Calculated properties

crystal  symmetry  theory  result
AlTaTi  P6_3/mmc  r2SCAN meta-GGA  volume of the conventional unit cell 99.30 Å³; number of atoms in the cell 6
PbHfO4  Cmmm  DFT (PBEsol)  volume of the conventional unit cell (Z = 2) 158.7 Å³
Ga2Pt5Y  Fmmm  r2SCAN meta-GGA  volume of the conventional unit cell 512.0 Å³; number of formula units Z 4; volume per atom 16.00 Å³
Cs3RbK2BiAs  P3m1  DFT (PBEsol)  volume of the conventional unit cell 369.5 Å³; number of atoms in the cell 8
Mg2TeS  I-42d  r²SCAN+rVV10  volume of the conventional unit cell 438.4 Å³; number of atoms in the cell 16
TiRu2IrO8  Pmmm  SevenNet-0 (machine-learned potential)  volume of the conventional unit cell 130.6 Å³; number of formula units Z 1
Sn3Ni4Sc3  P3m1  r2SCAN meta-GGA  volume of the conventional unit cell (10 atoms) 174.5 Å³; volume per atom 17.45 Å³
K2Li2Cd2Se3S  C2  r²SCAN+D3(BJ)  volume of the conventional unit cell 490.3 Å³; number of formula units Z 2
ZrSe5  Cmcm  r²SCAN+D3(BJ)-ATM+SOC  volume of the conventional unit cell 635.8 Å³; number of atoms in the cell 24; volume per atom 26.49 Å³
AlRu9  P-6m2  PET-OMat-S (machine-learned potential)  volume of the conventional unit cell (Z = 1) 138.0 Å³
Co2MnGe  I4/mmm  r2SCAN meta-GGA  volume of the conventional unit cell (Z = 2) 91.88 Å³; volume per atom 11.48 Å³
Ti2SrCaO6  P4mm  DFT (PBE)  volume of the conventional unit cell 121.8 Å³; number of atoms in the cell 10; volume per atom 12.18 Å³